Simulation summary

Compound & Space group & Functional & Remark & Magnetic moment per formula unit [μB] \\
\hline
AgVCl6 & R-3 & r2SCAN+rVV10 & - & 0.00 \\
TaMn$_2$B$_6$ (tantalum manganese boride) & P6/mmm & revTPSS & another spin order may be lower & 3.44 \\
B$_{46}$C$_{13}$ & P1 & r2SCAN & - & 0.00 \\
Mo$_{13}$As$_2$ (molybdenum arsenide) & I4/mmm & r2SCAN & - & 0.00 \\
FeCoSi & Imm2 & r2SCAN & - & 3.01 \\
CSe$_2$ & Cmce & rev-vdW-DF2 & - & 0.00 \\
intermetallic VW$_6$Os & I4/mmm & r2SCAN & - & 0.00 \\
PbHfO3 & Amm2 & LDA & - & 0.00 \\